BiIn$_{2}$Pt$_{9}$ (space group No. 123)
functional: DFT (r2SCAN)
real part of the dielectric function at 633 nm: -0.99
Im(ε) at 633 nm: 41

Ni$_{6}$Zr$_{2}$Ge (space group No. 164)
functional: DFT (r2SCAN)
absorption cross section per unit volume of a small sphere in water from 400 to 700 nm: 14 μm²/μm³
absorption cross section per unit volume of a small sphere in water from 700 to 1350 nm: 4.0 μm²/μm³

MnPb$_{2}$BaCl$_{8}$ (space group No. 10)
functional: r2SCAN+U+rVV10
mean-field ordering temperature: 2.5 K
paramagnetic Curie–Weiss temperature: -3.8 K
magnon energy bandwidth: 0.32 meV

CaAgAs (space group P-62m)
functional: DFT (r2SCAN)
fraction of incident sunlight absorbed by an opaque specimen: 61 %
VLT (10 nm film): 35 %
width of the photon-energy range with hyperbolic dispersion: 0.00 eV
mean imaginary part of the interband dielectric function from 800 to 2500 nm: 3.2

CdAlPSe (space group R3m)
functional: DFT (r2SCAN)
ΔE$_{f}$: -0.70 eV/atom

NbTi$_{2}$GeC (space group No. 63), spin-orbit: if heavy
functional: DFT (r2SCAN)
r2SCAN resistivity of a square wire of width 8 nm at 300 K, including any spin-orbit correction: 30.0 μΩ-cm

Cr$_{3}$Na$_{3}$SiS$_{8}$ (space group No. 166)
functional: r2SCAN shifted to the HSE06 gap
refractive index at 589 nm (E ⊥ c): 2.96
refractive index at 589 nm for light polarized along c: 2.49

CdRb$_{2}$Cs$_{2}$P$_{2}$ (space group No. 166)
functional: r2SCAN+rVV10 shifted to the HSE06 gap
calculated energy difference ΔE (absorption onset minus band gap): 0.86 eV
energy at which direct absorption first reaches 10 per micrometre: 2.63 eV
direct absorption coefficient at 589 nm: 0.35 per μm
ideal solar cell efficiency for a 0.5 μm thick absorber with direct absorption only: 11.7 %

ZnSbN (space group No. 8), Mössbauer hyperfine parameters of 121Sb
functional: r2SCAN+rVV10
site-averaged isomer shift δ$_{IS}$ (rel. to InSb): -2.35 mm/s

Al$_{4}$ZnP$_{4}$S (space group No. 160)
functional: hybrid DFT (HSE06)
calculated bandgap: 1.41 eV

YBiO3 (space group Pnma)
functional: DFT (r2SCAN)
ΔE$_{f}$: -2.54 eV/atom

SnPd$_{6}$La (space group No. 123)
functional: DFT (r2SCAN)
modulus of elasticity in shear: 50 GPa
Young's modulus E: 135 GPa